Al$_{2}$CuGaRu$_{2}$ (I4/mmm, no. 139) by GGA-PBEsol -> volume of the unit cell (24 atoms) 316.4 Å³
AuF$_{6}$GaSi (P3, no. 143) by r2SCAN meta-GGA -> unit cell volume 1093 Å³, number of formula units Z 8
In$_{4}$NSb$_{3}$ (P$\bar{4}$3m, no. 215) by PET-OMAD-S (machine-learned potential) -> volume of the conventional unit cell (Z = 1) 229.4 Å³
BeLiN (R3m, no. 160) by vdW-DF3-opt2 -> unit cell volume (hexagonal axes) 72.99 Å³, number of formula units Z 3
AlHfPdRh (F$\bar{4}$3m, no. 216) by r2SCAN meta-GGA -> unit cell volume 253.4 Å³, number of atoms in the cell 16, volume per atom 15.84 Å³
GeLuNb (P4/nmm, no. 129) by r2SCAN meta-GGA -> unit-cell volume 121.0 Å³, number of atoms in the cell 6
Ba$_{6}$Na$_{4}$Rb$_{2}$Sr$_{3}$Te$_{12}$ (R3, no. 146) by vdW-DF-cx -> conventional cell volume (hexagonal axes, 81 atoms) 3062 Å³
Zr2Mn3Be14 (R-3m) by r2SCAN meta-GGA -> volume of the conventional unit cell (hexagonal axes) 601.9 Å³, number of atoms in the cell 57, volume per atom 10.56 Å³
Cd$_{2}$Hg$_{2}$STe$_{3}$ (Pmm2, no. 25) by DFT-LDA -> volume of the conventional unit cell 250.0 Å³, number of formula units Z 1, volume per atom 31.25 Å³
AlInTe$_{3}$ (Cc, no. 9) by r2SCAN meta-GGA -> volume of the conventional unit cell (20 atoms) 701.2 Å³
CoNiSi$_{4}$ (R$\bar{3}$m, no. 166) by PET-OMat-S (machine-learned potential) -> cell volume V (hexagonal axes) 233.2 Å³, number of formula units Z 3
Sr2AlS3 (P2) by r2SCAN meta-GGA -> cell volume V 1909 Å³, number of atoms in the cell 72, volume per atom 26.51 Å³
GaO$_{3}$Sb (Pcca, no. 54) by MACE-MPA-0+D3(BJ) (machine-learned potential) -> cell volume 272.2 Å³, number of formula units Z 4
C$_{2}$Ge$_{2}$Hf$_{3}$Pb (Cmm2, no. 35) by r2SCAN meta-GGA -> unit cell volume (Z = 2) 348.3 Å³
Li3SbO3 (R3m) by r2SCAN meta-GGA -> unit cell volume (hexagonal axes) 241.3 Å³, number of atoms in the cell 21
Mo$_{3}$Ta (Cmcm, no. 63) by HSE06 hybrid DFT -> volume of the conventional unit cell 255.2 Å³, number of formula units Z 4